Computed values

| compound | symmetry | functional | remark | result |
|---|---|---|---|---|
| orthorhombic AlPb2TaO6 | Pmm2, No. 25 | PET-OMat-S (machine-learned potential) | - | unit cell volume (Z = 1) 125.7 Å³ |
| cubic SrLaZnTaO6 | F-43m, No. 216 | PBEsol+U | - | unit cell volume (40 atoms) 506.2 Å³ |
| tetragonal Be3(SO4)2Cl2 | I-42d, No. 122 | HSE06 hybrid DFT | - | unit cell volume 2386 Å³; number of formula units Z 8; volume per atom 19.88 Å³ |
| ZrGe3 | Cmcm | DFT (PBEsol) | - | unit cell volume (Z = 4) 286.4 Å³ |
| cubic Mg3ZnSi2 | Pn-3m, No. 224 | DFT-LDA | - | unit cell volume 234.0 Å³; number of atoms in the cell 12 |
| hexagonal WSi2N4 | P63/mmc, No. 194 | r²SCAN+rVV10 | - | unit cell volume 142.8 Å³; number of atoms in the cell 14; volume per atom 10.20 Å³ |
| hexagonal La2O3 | - | r²SCANh | - | unit cell volume (Z = 1) 81.90 Å³; volume per atom 16.38 Å³ |
| Hf5Si3N | P63/mcm | r2SCAN meta-GGA | - | unit cell volume 291.1 Å³; number of atoms in the cell 18 |
| trigonal FeCo2Si6 | P-3m1, No. 164 | r2SCAN meta-GGA | - | unit cell volume 113.2 Å³; number of atoms in the cell 9 |
| tetragonal Cu2MgSiTe4 | I-4, No. 82 | PBE0+SOC | - | unit cell volume (Z = 2) 449.5 Å³ |
| hexagonal ZrRuNb2N4 | P-6m2, No. 187 | DFT (PBEsol) | - | unit cell volume (8 atoms) 84.80 Å³ |
| K2HfI6 | R-3 | r²SCAN+rVV10 | - | unit cell volume (hexagonal axes, 27 atoms) 1103 Å³ |
| cubic WPt | Fd-3m, No. 227 | r2SCAN meta-GGA | - | unit cell volume 494.4 Å³; number of atoms in the cell 32 |
| orthorhombic CuPtSn8 | C222, No. 21 | DFT (PBEsol) | - | unit cell volume (20 atoms) 468.3 Å³ |
| L12 Fe3Pt | - | MACE-MPA-0 (machine-learned potential) | - | unit cell volume (Z = 1) 52.34 Å³ |
| orthorhombic TiRe2O6 | Pbcn, No. 60 | r²SCAN+U | - | unit cell volume (36 atoms) 375.5 Å³ |
| tetragonal YO2 | P42/mnm, No. 136 | DFT (PBEsol) | - | unit cell volume (6 atoms) 91.79 Å³; volume per atom 15.30 Å³ |
| tetragonal RuPt3 | P4/mmm, No. 123 | r2SCAN meta-GGA | - | unit cell volume (4 atoms) 59.28 Å³ |
| rhombohedral Zr2NiAl3 | R-3m, No. 166 | r2SCAN meta-GGA | - | unit cell volume (hexagonal axes, Z = 3) 298.6 Å³ |
| orthorhombic NiAgAl | Cmcm, No. 63 | HSE06 hybrid DFT | doubtful: it relaxed to a cell whose proportions differ from the given one's by over 8% | unit cell volume (12 atoms) 174.0 Å³ |
| hexagonal Sr5Cu4 | P63/mcm, No. 193 | r2SCAN meta-GGA | - | unit cell volume (18 atoms) 556.2 Å³; volume per atom 30.90 Å³ |
| orthorhombic SrNiC2 | Amm2, No. 38 | r2SCAN meta-GGA | - | unit cell volume 112.2 Å³; number of atoms in the cell 8; volume per atom 14.03 Å³ |
| tetragonal SiAs2O5 | P-421m, No. 113 | r²SCAN+rVV10 | - | unit cell volume (16 atoms) 259.5 Å³ |
| triclinic C2H7N3S2 | P-1, No. 2 | r²SCAN+D3(BJ) | - | unit cell volume (28 atoms) 269.0 Å³; volume per atom 9.607 Å³ |
| hexagonal NbVN2 | P-6m2, No. 187 | optB86b-vdW | - | unit cell volume (4 atoms) 38.38 Å³; volume per atom 9.594 Å³ |
| cubic HgCr2Se4 | Fd-3m, No. 227 | r2SCAN meta-GGA | - | unit cell volume 1269 Å³; number of formula units Z 8; volume per atom 22.66 Å³ |
| monoclinic Ga5AlN5As | Cm, No. 8 | SevenNet-l3i5 (machine-learned potential) | - | unit cell volume 314.9 Å³; number of atoms in the cell 24 |
| tetragonal NaLaVO4 | P4/nmm, No. 129 | PBE+U | - | unit cell volume 186.3 Å³; number of formula units Z 2 |
| tetragonal Ca5Mg | P4/mmm, No. 123 | DFT (PBEsol) | - | unit cell volume (6 atoms) 224.2 Å³ |
| cubic Sr3BiBr3 | Pm-3m, No. 221 | PET-OMAD-S+D3(BJ) (machine-learned potential) | - | unit cell volume (7 atoms) 250.9 Å³; volume per atom 35.84 Å³ |
| orthorhombic W2IrCuAl2 | F222, No. 22 | DFT (PBEsol) | - | unit cell volume 354.8 Å³; number of atoms in the cell 24 |
| orthorhombic Ti5Ge | Cmmm, No. 65 | PET-OMAD-S (machine-learned potential) | - | unit cell volume 190.8 Å³; number of atoms in the cell 12; volume per atom 15.90 Å³ |